Simulation summary

crystal, space group, case, method, remark, result
ferroelectric orthorhombic HfO2, -, Sc_Hf defect, HSE06 hybrid DFT, -, (0/-) acceptor level above the valence band 0.71 eV; (0/-) acceptor level below the conduction band 5.37 eV
CaZnSbF, P4/nmm, at 300 K, r2SCAN meta-GGA, -, phonon thermal conductivity 2.0 W/mK; isotopically pure lattice thermal conductivity 2.0 W/mK; κ_L at 100 nm grain size 1.6 W/mK; phonon thermal diffusivity 0.99 mm²/s; heat capacity at constant volume (C_v) 1.97 MJ/(m³ K); specific-heat-weighted anharmonic phonon linewidth in percent of frequency 4.5
BaSr2SnS4, "Imma, #74", -, r²SCAN+rVV10, -, energy above the ground-state hull 86 meV/atom; cohesive energy 4.66 eV atom⁻¹; density 4.14 g/cm^3; formation enthalpy with spin-orbit coupling -1.921 eV atom⁻¹
AgMgScF6, P-31c, -, r2SCAN meta-GGA, -, electron effective mass m_n* (density of states) 0.66 m₀; N_c at 300 K 1.3e+19 cm⁻³; energy difference between the first and second conduction bands 0.95 eV; effective mass of holes 10 m₀; hole DOS mass m_dh 21 m₀; effective density of states in the valence band at 300 K 2.4e+21 cm⁻³
FrFe2Te3, "Cmcm, #63", -, HSE06 hybrid DFT, -, calculated smallest direct gap 1.55 eV; calculated band gap in the presence of spin-orbit coupling 1.43 eV
(100)-oriented CaMg2Ag surface, "Cmcm, #63", terminated by CaMg2Ag over CaMg2Ag, r2SCAN meta-GGA, -, work function φ 3.35 eV
AuGeP2, "I-42d, #122", -, r²SCAN+SOC, -, average volume per atom 20.6 Å³/atom
Ca2YGa6, P6/mmm, "(10-10) surface, 19.0 Å film", DFT-LDA, -, density of states within about 0.2 eV of the Fermi energy 0.558 states/eV per atom
Ce6PaS12, "R-3, #148", -, r²SCAN+rVV10, -, "S 3p orbital occupancy per atom 4.5; sulfur 3p band centre (filled states only, Fermi level at zero) -2.89 eV"
La3ZnSi2, "Pnma, #62", -, r2SCAN meta-GGA, -, average Bader volume per La atom 26.1 Å³; average Bader volume per Zn atom 20.0 Å³; average Bader volume per Si atom 30.8 Å³
CuScSe2, P3m1, -, r2SCAN meta-GGA, -, average volume per atom 21.0 Å³/atom
Ba5Sb4, "Cmce, #64", "C_Sb defect, 8f (0, 0.11, 0.61), growth conditions giving the lowest defect formation energy", r²SCAN+rVV10 with HSE06 band edges, -, defect formation energy at mid-gap 3.86 eV
Mn4Al3Si, "P4/mmm, #123", "+2.25% (001) biaxial strain, out-of-plane dimension fixed", MACE-MPA-0 (machine-learned potential), doubtful: it relaxed to a cell whose proportions differ from the given one's by over 8%; without LO-TO splitting, highest-frequency Γ mode without LO–TO splitting 266 cm⁻¹
Cu3Au(111) on Al-ended LiAlO2(101) (γ-LiAlO2 structure), -, -, r²SCAN+rVV10 with HSE06 band edges, -, E_c − E_F at the interface 3.27 eV
hexagonal TaS2(0001) grown on TaN(11-20) (P-6m2), -, -, r²SCAN+rVV10, -, ideal work of separation 2.10 J/m2; minimum interfacial distance 2.41 Å; ΔΦ (film relative to the substrate) 1.47 eV
ponomarevite (K4Cu4OCl10), -, -, r²SCAN+U, -, calculated smallest direct gap 1.63 eV
Pt3AuZn2, "P4/mmm, #123", -, r2SCAN meta-GGA, "metallic, and in good metals electrons carry most of the heat", Pugh's ratio B/G 3.81; longitudinal sound velocity v_L 3.98 km s⁻¹; transverse elastic wave velocity v_t 1.75 km s⁻¹; average acoustic velocity 1.98 km s⁻¹; characteristic Debye temperature Θ 240 K; minimum lattice thermal conductivity 0.69 W/mK
(001)-oriented CuGa2O4 surface, "P21/m, #11", -, r²SCAN+U+rVV10, -, surface energy per unit area 1.08 J/m2
ZrNbPd2Si4, "Pm, #6", -, PET-OMAD-S (machine-learned potential), -, formation enthalpy -0.55 eV atom⁻¹
Mn0.25Fe0.75SiO3, "P21/c, #14", disordered solid solution, HSE06 hybrid DFT, -, calculated band gap E_g 3.26 eV
Na3Pd3IrO8, "C2/m, #12", -, r2SCAN meta-GGA, -, Pd 4d orbital occupancy per atom 8.3; occupied Pd 4d band center relative to the valence band maximum -2.82 eV; Ir 5d orbital occupancy per atom 6.4; occupied Ir 5d band center relative to the valence band maximum -4.33 eV; O 2p orbital occupancy per atom 4.9; occupied O 2p band center relative to the valence band maximum -4.03 eV
Nd(NO3)3·6H2O, "P-1, #2", -, HSE06 hybrid DFT, 4f levels left out, calculated smallest direct gap 5.37 eV
Ca3Al4Sn2, P31m, "Mg substituting for Sn, 1 in 6", GGA-PBEsol, -, density of states within about 0.4 eV of the Fermi energy 0.390 states/eV per atom
BaSi7P10, "P1, #1", temp. 300 K, r2SCAN meta-GGA, -, lattice thermal conductivity κ_L in the a direction 5.1 W/mK; lattice thermal conductivity along the b axis 4.5 W/mK; lattice part of the thermal conductivity along c 4.5 W/mK